BaCdBiBr (space group R-3m)
functional: PET-OMAD-S (machine-learned potential)
ΔHf: -1.11 eV atom⁻¹

Nb2CrMn (space group Fm-3m)
functional: DFT-r2SCAN
Nb–Cr nearest-neighbor distance: 2.66 Å
Nb–Mn nearest-neighbor distance: 2.66 Å

NaFeGe2O6 pyroxene
functional: r²SCAN+U
average frequency weighted by the Na partial VDOS: 179 cm^-1
average frequency weighted by the Fe partial VDOS: 250 cm^-1
average frequency weighted by the Ge partial VDOS: 300 cm^-1
average frequency weighted by the O partial VDOS: 466 cm^-1

largely disordered Pb3Mo on top of amorphous HfO2, with 4.5 O/nm² at the interface
functional: r²SCAN with HSE06 band edges
remark: a learned potential made the glass; doubtful
hole injection barrier: 3.412 eV